First-principles data

formula & space group & system & method & electronic heat capacity coefficient γ [mJ/(mol K²)] \\
\hline
NiAgIn$_{4}$ & P4/nbm, tetragonal & m/n superlattice, m = 1, n = 1 & PBEsol+DMFT & 6.876 \\